formula	symmetry	theory	remark	result
LuCd$_3$	Cmcm, orthorhombic	r²SCAN	-	cell volume 359.0 Å³; number of formula units Z 4
Sc6As3Te2Se	C2/m	PBEsol	-	unit cell volume (24 atoms) 512.2 Å³; volume per atom 21.34 Å³
In$_3$AlGaP$_5$	Pm, monoclinic	SevenNet-l3i5 (machine-learned potential)	-	unit cell volume (20 atoms) 482.7 Å³
ilmenite (iron titanium trioxide)	-	revTPSS	-	unit-cell volume (hexagonal axes) 309.0 Å³; number of atoms in the cell 30
In$_2$PSb	P4/mmm, tetragonal	PBE	-	volume of the unit cell 102.9 Å³; number of formula units Z 1
BaLa$_2$In$_2$Se$_7$	Pbam, orthorhombic	LAK	-	unit cell volume (24 atoms) 708.2 Å³
TlPdTc2O8	P-1	r²SCAN	-	unit cell volume (12 atoms) 201.7 Å³
KLiSnS2	C2/m	PBEsol+D3	-	conventional cell volume 490.3 Å³; number of formula units Z 4
ScHf$_2$Ti$_3$CuTe$_2$	Amm2, orthorhombic	r2SCAN+rVV10	-	unit cell volume 342.2 Å³; number of atoms in the cell 18
Mg$_3$MoO$_6$	C2/m, monoclinic	r²SCAN	-	cell volume (20 atoms) 211.0 Å³
Mn3Fe3GaSi	R3m	MACE-MPA-0 (machine-learned potential)	-	volume of the conventional unit cell (hexagonal axes, 24 atoms) 281.3 Å³
ZrTa$_3$C$_3$Si	R3m, rhombohedral	r²SCAN	-	unit cell volume (hexagonal axes, 24 atoms) 312.7 Å³
CdZn$_3$Hg$_2$S$_5$Se	Cm, monoclinic	LDA	-	unit cell volume 526.0 Å³; number of formula units Z 2
WCrO$_6$	Pmma, orthorhombic	PET-MAD-S 1.6 (machine-learned potential)	doubtful: it relaxed to a cell whose proportions differ from the given one's by over 8%	unit cell volume (16 atoms) 232.2 Å³
cuprite red copper oxide	-	RPBE+D3	-	unit cell volume (Z = 2) 81.33 Å³; volume per atom 13.56 Å³
HgGe$_2$O$_5$	P$\bar{1}$, triclinic	MACE-MPA-0+D3(BJ) (machine-learned potential)	-	cell volume (Z = 2) 192.7 Å³
spinel CdY$_2$Se$_4$	-	PBE	-	unit cell volume 1644 Å³; number of atoms in the cell 56
IrCuAl$_4$	I422, tetragonal	PBEsol	-	conventional cell volume (Z = 2) 179.9 Å³; volume per atom 14.99 Å³
WCu	R-3m	PBE	-	unit cell volume (hexagonal axes, 6 atoms) 86.77 Å³; volume per atom 14.46 Å³
Al$_4$PSbAs$_2$	Cm, monoclinic	r2SCAN+D3(BJ)	-	cell volume 375.8 Å³; number of formula units Z 2
lead(II) metasilicate	I$\bar{4}$, tetragonal	r²SCAN	-	volume of the unit cell (Z = 8) 706.8 Å³
Ti$_3$Si$_5$C$_8$	P3m1, trigonal	r2SCAN+rVV10	-	unit cell volume (16 atoms) 180.6 Å³
GdNbV$_4$	P$\bar{3}$m1, trigonal	PBE+U	-	volume of the conventional unit cell 203.4 Å³; number of formula units Z 2
barium chromate(V)	R$\bar{3}$m, rhombohedral	r²SCAN	-	conventional cell volume (hexagonal axes, 39 atoms) 611.5 Å³